Ba$_{2}$SrAl$_{2}$N$_{4}$ in C2/c; DFT (r2SCAN); unit cell volume 595.1 Å³; number of atoms in the cell 36
CdInF5 in C2/c; DFT (r2SCAN); volume of the conventional unit cell 439.6 Å³; number of formula units Z 4
CoPtNi in P3m1; DFT-PBEsol; unit-cell volume 36.84 Å³; number of atoms in the cell 3; volume per atom 12.28 Å³
WGaI$_{6}$ in F-43m; PET-MAD-S 1.6 (machine-learned potential); conventional cell volume 1326 Å³; number of formula units Z 4
GeAs$_{2}$Te$_{4}$ in R-3m; r2SCAN+rVV10; unit cell volume (hexagonal axes) 577.3 Å³; number of formula units Z 3; volume per atom 27.49 Å³
YFe$_{2}$Ge$_{2}$ in I4/mmm; revTPSS; unit cell volume 157.1 Å³; number of formula units Z 2
NbMoN in P4/nmm; DFT (r2SCAN); volume of the unit cell 74.46 Å³; number of atoms in the cell 6; volume per atom 12.41 Å³
Sc$_{3}$CPb in Pm-3m; DFT-PBEsol; conventional cell volume (5 atoms) 91.71 Å³
Cs$_{2}$Si$_{2}$Se$_{5}$ in C2/c; r2SCAN+rVV10; cell volume V 2427 Å³; number of atoms in the cell 72
B1 LiCl; DFT (r2SCAN); volume of the conventional unit cell (Z = 4) 134.3 Å³; volume per atom 16.79 Å³
Ge$_{2}$Sn$_{7}$C$_{3}$ in Cm; PET-MAD-S 1.6 (machine-learned potential); conventional cell volume (24 atoms) 530.5 Å³
PrMo$_{6}$Se$_{8}$ in R-3; DFT (r2SCAN); volume of the conventional unit cell (hexagonal axes) 951.3 Å³; number of formula units Z 3